First-principles data

formula, symmetry, functional, result
PbZn4Te5, Imm2, DFT (PBEsol), unit-cell volume (20 atoms) 616.1 Å³
Na3LiTe2, P-4m2, HSE06 hybrid DFT, unit-cell volume 180.9 Å³; number of atoms in the cell 6; volume per atom 30.15 Å³
beta-tridymite SiO2, P63/mmc, DFT-LDA, unit-cell volume 202.6 Å³; number of atoms in the cell 12
Au2Ga2Sn, I4/mmm, r2SCAN meta-GGA, unit-cell volume 196.9 Å³; number of atoms in the cell 10